First-principles data

| Compound | Symmetry | Method | Result |
|---|---|---|---|
| Cu8Cs3Se6 | C2/m, no. 12 | r2SCAN meta-GGA | nearest neighbours (Cu–Se) 2.36 Å; nearest neighbours (Cs–Se) 3.55 Å |
| ZrScBa2O6 | Fm-3m, no. 225 | r2SCAN meta-GGA | nearest neighbours (Zr–O) 2.09 Å; nearest neighbours (Sc–O) 2.10 Å; nearest neighbours (Ba–O) 2.97 Å |
| YPt6Ga | P4/mmm | r2SCAN meta-GGA | nearest neighbours (Pt–Ga) 2.74 Å; nearest neighbours (Pt–Pt) 2.74 Å; nearest neighbours (Y–Pt) 2.85 Å |
| La6Sb3AsSe2 | C2/m, no. 12 | r2SCAN+rVV10 | nearest neighbours (La–As) 3.08 Å; nearest neighbours (La–Se) 3.12 Å; nearest neighbours (La–Sb) 3.19 Å |